Computed values

## La3YSi8 in P-4m2, #115, spin-orbit: if heavy
r2SCAN with the coupling to phonons results
Sommerfeld coefficient γ in r2SCAN, with any correction for spin-orbit coupling: 20.03 mJ/(mol K²)